Pt4In in I4/m / DFT-PBEsol / unit cell volume (Z = 2): 158.4 Å³
monoclinic Au2AgCu2Zn2 in C2/m, no. 12 / DFT-PBEsol / unit cell volume (Z = 2): 200.5 Å³
Ba2ZnCd3Ge4 in C222 / DFT-HSE06 / unit-cell volume: 488.5 Å³ / number of formula units Z: 2 / volume per atom: 24.42 Å³
tetragonal TiPtPd2 in P4/mmm, no. 123 / DFT-PBEsol / cell volume V (Z = 1): 58.27 Å³